DFT results

cubic RuMoWV [F-43m] / DFT-PBEsol / volume of the unit cell (16 atoms): 230.0 Å³ / volume per atom: 14.38 Å³
triclinic Pb2HgMgAs3P [P1] / DFT (LDA) / volume of the unit cell: 225.7 Å³ / number of formula units Z: 1 / volume per atom: 28.21 Å³
tetragonal Sn4GaCu3Sr2 [P-4m2] / DFT-r2SCAN / volume of the unit cell: 227.4 Å³ / number of atoms in the cell: 10
monoclinic TiW2Ta [Pm] / DFT-r2SCAN / volume of the unit cell (Z = 1): 65.84 Å³